Crystal; Symmetry; Functional; Result
Ba4HgSn11O16; Pm, no. 6; r²SCANh; unit-cell volume (32 atoms) 633.0 Å³
La2AgAuSn4; Amm2, no. 38; r²SCAN+rVV10+SOC; unit-cell volume (16 atoms) 405.9 Å³
Mg2AgAlTe4; I-42m; PBEsol; unit-cell volume (Z = 2) 505.4 Å³
YTlGeI6; P312, no. 149; SOGGA11-X; "unit-cell volume 405.1 Å³; number of atoms in the cell 9"
AgCl3; P-6m2, no. 187; PBE; unit-cell volume (4 atoms) 138.4 Å³
stannite copper zinc germanium selenide; -; LDA; "unit-cell volume 335.1 Å³; number of formula units Z 2; volume per atom 20.95 Å³"
Cs3KRb2Au3Cl3; Cm; PBEsol; "unit-cell volume 946.6 Å³; number of atoms in the cell 24"
CaSbF5; Pbcm, no. 57; r²SCAN; "unit-cell volume 386.4 Å³; number of atoms in the cell 28; volume per atom 13.80 Å³"
Y4GaPSe2; P2/m, no. 10; r²SCAN; "unit-cell volume 194.5 Å³; number of formula units Z 1"
HfZrV4; F222, no. 22; r²SCAN; "unit-cell volume 408.7 Å³; number of formula units Z 4"
GeCSn14; F-43m, no. 216; r²SCAN; "unit-cell volume 2028 Å³; number of atoms in the cell 64"
KOsO2F2; P4/mbm, no. 127; r²SCAN+rVV10; "unit-cell volume 173.9 Å³; number of atoms in the cell 12"
MgHg2ZnTe4; P-4m2, no. 115; WC; "unit-cell volume 259.5 Å³; number of atoms in the cell 8"
La3PI2; P3m1, no. 156; r²SCAN+rVV10; "unit-cell volume 219.1 Å³; number of atoms in the cell 6"
La2Cu3In; Fmmm, no. 69; r²SCAN; "unit-cell volume 1115 Å³; number of formula units Z 8"
NbAl2Mn3; P4/mmm, no. 123; HISS; unit-cell volume (Z = 1) 99.72 Å³